DFT results

PBEsol+DMFT predicts that TaWVC3 (R3) has a γ of 12.678 mJ/(mol K²).
PBEsol+DMFT predicts that HfVS2Se2 (P-3m1) has a γ of 23.412 mJ/(mol K²).
DFT-r2SCAN gives Mg3Rh4Ge (I4/mmm) an E_hull of 0.0 meV atom⁻¹, an atomization energy per atom of 4.47 eV per atom, a DOS(E_F) of 0.31 per eV per atom, a band value of the electronic specific heat coefficient of 5.92 mJ/(mol K²) and a density of 8.12 g/cm3.
r²SCAN+rVV10 predicts that In3Se4 (P-43m) has an E_hull of 99 meV atom⁻¹, an atomization energy per atom of 3.25 eV per atom, a DOS(E_F) of 0.33 per eV per atom, a band value of the electronic specific heat coefficient of 5.39 mJ/(mol K²) and a density of 5.15 g/cm3.
a learned potential, harmonic, on a structure that the potential relaxed and DFT didn't predicts that sodalite-type Ca4Al6O13 has an upper-to-lower edge frequency ratio of the lowest phonon band gap (machine-learning potential, 1 if no gap) of 1.06, a zero-point vibrational energy (ZPVE) from a machine-learning interatomic potential of 81.3 meV atom⁻¹ and a vibrational entropy at 298 K from a machine-learning potential of 382 J/(mol K).
DFT-r2SCAN gives CaAg4In (F-43m) an E_hull of 2 meV atom⁻¹, an atomization energy per atom of 2.89 eV per atom, a DOS(E_F) of 0.40 per eV per atom, a band value of the electronic specific heat coefficient of 5.70 mJ/(mol K²) and a density of 7.95 g/cm3.
DFT-r2SCAN predicts that BaBiRuO6 (P312) has a constant-volume heat capacity at 50 K of 41.4 J/(mol K), a constant-volume heat capacity at 100 K of 82.8 J/(mol K), a constant-volume heat capacity at 200 K of 144.0 J/(mol K), a constant-volume heat capacity at 298 K of 177.3 J/(mol K), a constant-volume heat capacity at 600 K of 210.6 J/(mol K) and a constant-volume heat capacity at 1000 K of 218.7 J/(mol K).
DFT-r2SCAN gives YPt2Al2 (P4/nmm) an E_hull of 8 meV atom⁻¹, an atomization energy per atom of 5.74 eV per atom, a DOS(E_F) of 0.58 per eV per atom, a band value of the electronic specific heat coefficient of 6.85 mJ/(mol K²), a density of 9.74 g/cm3 and a spin-orbit-corrected formation energy per atom of -1.198 eV per atom.
DFT-r2SCAN predicts that double perovskite Ba2InSbO6 has a S_vib(50 K) of 19 J/(mol K), a S_vib(100 K) of 71 J/(mol K), a S_vib(200 K) of 169 J/(mol K), a S_vib(298 K) of 246 J/(mol K), a S_vib(600 K) of 402 J/(mol K) and a S_vib(1000 K) of 525 J/(mol K).
DFT-r2SCAN gives glassy cobalt-iron-boron (70 at.% Co, 6 at.% Fe and 24 at.% B) (remark: a learned potential made the glass) a phonon contribution to the entropy at room temperature of 2.95 k_B per atom and a ZPVE of 50.6 meV atom⁻¹.
DFT-r2SCAN gives Cu2Ge (P4/nmm) an E_hull of 81 meV atom⁻¹, an atomization energy per atom of 3.81 eV per atom, a DOS(E_F) of 0.34 per eV per atom, a band value of the electronic specific heat coefficient of 2.40 mJ/(mol K²) and a density of 8.15 g/cm3.
As measured, Ag2SiO3 (amorphous) has a heat capacity of 30.36 cal/(mol K) (298 K). DFT-r2SCAN predicts that Ag2SiO3 (P2_12_12_1) has a constant-volume heat capacity at 50 K of 36.6 J/(mol K), a constant-volume heat capacity at 100 K of 63.0 J/(mol K), a constant-volume heat capacity at 200 K of 94.2 J/(mol K), a constant-volume heat capacity at 298 K of 112.2 J/(mol K), a constant-volume heat capacity at 600 K of 135.6 J/(mol K) and a constant-volume heat capacity at 1000 K of 144.0 J/(mol K).
DFT-r2SCAN predicts that SrLaY2Fe (P4/mmm) has an E_hull of 193 meV atom⁻¹, an atomization energy per atom of 3.54 eV per atom, a DOS(E_F) of 0.81 per eV per atom, a band value of the electronic specific heat coefficient of 9.50 mJ/(mol K²) and a density of 4.48 g/cm3.
DFT-r2SCAN predicts that Sc4TaCo5 (P4/mmm) has an E_hull of 16 meV atom⁻¹, an atomization energy per atom of 5.06 eV per atom, a DOS(E_F) of 0.40 per eV per atom, a band value of the electronic specific heat coefficient of 9.5 mJ/(mol K²), a density of 7.09 g/cm3 and a spin-orbit-corrected formation energy per atom of -0.293 eV per atom.
DFT-r2SCAN gives Hf2AgIn3 (P4/mmm) an E_hull of 38 meV atom⁻¹, an atomization energy per atom of 3.97 eV per atom, a DOS(E_F) of 0.47 per eV per atom, a band value of the electronic specific heat coefficient of 6.72 mJ/(mol K²), a density of 10.75 g/cm3 and a spin-orbit-corrected formation energy per atom of -0.176 eV per atom.
DFT-r2SCAN gives Mo2Mn3Fe (P6_3/mmc) an E_hull of 144 meV atom⁻¹, an atomization energy per atom of 4.12 eV per atom, a DOS(E_F) of 0.75 per eV per atom, a band value of the electronic specific heat coefficient of 10.62 mJ/(mol K²) and a density of 8.86 g/cm3.
r²SCAN+rVV10 gives Ag2HgSiTe3Se (Cm) a constant-volume heat capacity at 50 K of 102.4 J/(mol K), a constant-volume heat capacity at 100 K of 151.2 J/(mol K), a constant-volume heat capacity at 200 K of 181.6 J/(mol K), a constant-volume heat capacity at 298 K of 190.4 J/(mol K), a constant-volume heat capacity at 600 K of 196.8 J/(mol K) and a constant-volume heat capacity at 1000 K of 198.4 J/(mol K).
DFT-r2SCAN predicts that Y2ScRh3 (P4/mmm) has an E_hull of 25 meV atom⁻¹, an atomization energy per atom of 5.68 eV per atom, a DOS(E_F) of 0.39 per eV per atom, a band value of the electronic specific heat coefficient of 5.52 mJ/(mol K²) and a density of 7.83 g/cm3.
DFT-r2SCAN predicts that Hf2RuSi2 (P4/mbm) has an E_hull of 15 meV atom⁻¹, an atomization energy per atom of 6.60 eV per atom, a DOS(E_F) of 0.31 per eV per atom, a band value of the electronic specific heat coefficient of 3.70 mJ/(mol K²), a density of 10.56 g/cm3 and a spin-orbit-corrected formation energy per atom of -0.926 eV per atom.
DFT-r2SCAN predicts that Sc2InN3 (P2_1/m) has a softest optical mode frequency at q = 0 (negative if unstable) of 114.8 cm^-1, a mean coefficient of linear thermal expansion at room temperature of 8.350 ×10⁻⁶ K⁻¹, a heat-capacity-weighted average of the mode Grüneisen parameters at room temperature of 1.854, a heat capacity C_p at room temperature of 119.34 J/(mol K) and an entropy at 298.15 K of 111.00 J/(mol K).
PBEsol+DMFT gives PtPdNi2Si2 (P4mm) a γ of 2.076 mJ/(mol K²).
DFT-r2SCAN gives AgIn2:Pt,Al (4 Pt_Ag per 8 Ag sites, 5 Al_In per 16 In sites) (remark: it fails the test of stability) an excess volume relative to the pure elements of -3.47 %, a formation energy of -0.272 eV/atom and an E(compound) − E(competing phases) of 0.18 eV/atom.
DFT-r2SCAN predicts that Nb6InSn (Amm2) has an E_hull of 21 meV atom⁻¹, an atomization energy per atom of 5.67 eV per atom, a DOS(E_F) of 0.72 per eV per atom, a band value of the electronic specific heat coefficient of 13.68 mJ/(mol K²), a density of 8.76 g/cm3 and a spin-orbit-corrected formation energy per atom of -0.137 eV per atom.
PET-OMAD-S (machine-learned potential) predicts that LiBaAs (P-6m2) has a softest optical mode frequency at q = 0 (negative if unstable) of 79.75 cm^-1, a mean coefficient of linear thermal expansion at room temperature of 21.23 ×10⁻⁶ K⁻¹, a CTE perpendicular to c at room temperature of 18.11 ×10⁻⁶ K⁻¹, a CTE ∥ c at room temperature of 27.45 ×10⁻⁶ K⁻¹, a heat-capacity-weighted average of the mode Grüneisen parameters at room temperature of 1.529 and a heat capacity C_p at room temperature of 71.37 J/(mol K).
DFT-r2SCAN predicts that Bi12GeO20 (I23) has a constant-volume heat capacity at 50 K of 214 J/(mol K), a constant-volume heat capacity at 100 K of 389 J/(mol K), a constant-volume heat capacity at 200 K of 591 J/(mol K), a constant-volume heat capacity at 298 K of 686 J/(mol K), a constant-volume heat capacity at 600 K of 782 J/(mol K) and a constant-volume heat capacity at 1000 K of 808 J/(mol K).
r²SCAN+DMFT at 600 K with a fixed double counting gives Ti3Nb2C4 (C2/m) a magnetic-ion character at the poorer band edge in DMFT, set to 0 if gapless or if a wide band determines the gap of 0.00 % and an electronic heat capacity coefficient by DMFT of 6.75 mJ/(mol K²).
DFT-r2SCAN predicts that Ba6In2O (P2_1/c) has an E_hull of 25 meV atom⁻¹, an atomization energy per atom of 3.12 eV per atom, a DOS(E_F) of 0.79 per eV per atom, a band value of the electronic specific heat coefficient of 16.74 mJ/(mol K²) and a density of 4.91 g/cm3.
r²SCAN+rVV10 gives germanium-antimony-selenium glass (7 at.% Ge, 35 at.% Sb and 58 at.% Se) (remark: a learned potential made the glass) a phonon contribution to the entropy at room temperature of 5.35 k_B per atom and a ZPVE of 22.7 meV atom⁻¹.
DFT-r2SCAN gives PdPtCuSn (I-4m2) an E_hull of 38 meV atom⁻¹, an atomization energy per atom of 4.62 eV per atom, a DOS(E_F) of 0.32 per eV per atom, a band value of the electronic specific heat coefficient of 3.04 mJ/(mol K²), a density of 13.03 g/cm3 and a spin-orbit-corrected formation energy per atom of -0.364 eV per atom.
PBEsol+DMFT gives YRu3AlSn (P6_3/mmc) a γ of 23.058 mJ/(mol K²).
DFT-r2SCAN predicts that MgIrO4 (Pnc2) has an E_hull of 53 meV atom⁻¹, an atomization energy per atom of 4.82 eV per atom, a DOS(E_F) of 0.10 per eV per atom, a band value of the electronic specific heat coefficient of 1.50 mJ/(mol K²), a density of 7.28 g/cm3 and a spin-orbit-corrected formation energy per atom of -1.472 eV per atom.
PBEsol+DMFT gives FeCo4Mn (P6/mmm) (+2.4% uniaxial strain parallel to [0001]) a γ of 77.10 mJ/(mol K²).